Compound  Space group  Theory  Plasma energy ħω_p [eV]  RMS Fermi velocity [×10⁵ m/s]  ρ·λ [×10⁻¹⁶ Ω m²]  Minimum plasma frequency [eV]  Maximum plasma frequency [eV]  Resistivity–mean free path product along the best axis [×10⁻¹⁶ Ω m²]
Sc2MnSi  Amm2  DFT (r2SCAN)  3.23  3.49  18.7  1.57  4.90  9.40
BaPtGa4  Pmma  DFT (r2SCAN)  4.03  6.98  22.1  3.80  4.32  20.3
CaY3Zr2N6  C2/m  DFT (r2SCAN)  3.78  7.25  25.6  3.19  4.10  22.2
Ca2Au4Zn3Sn  P-4m2  DFT (r2SCAN)  4.87  6.82  15.6  3.77  5.33  12.8
BaCaGaNi  R3m  r2SCAN+rVV10  2.74  3.12  23.5  1.39  3.21  18.3
CGa₂V₆  I4/mmm  DFT (r2SCAN)  2.15  2.45  30.4  1.99  2.22  28.4
Hf4AlGe  I422  DFT (r2SCAN)  3.12  3.49  18.8  2.78  3.70  12.9
Al₂CaSi₂  P6₃/mmc  DFT (r2SCAN)  2.06  4.78  59.7  1.95  2.27  48.9
RbLiMn2I8  P-3  r2SCAN+U+rVV10  1.47  2.25  57.0  1.31  1.54  53.1
AlCa₂Zn₅  Cmcm  DFT (r2SCAN)  4.14  5.12  16.0  3.25  4.80  12.5
In4As3Se  I-42m  r2SCAN+rVV10  3.52  7.32  29.6  3.36  3.60  28.7
Co₈FeY₃  R-3m  DFT (r2SCAN)  2.97  2.28  16.7  2.84  3.21  14.4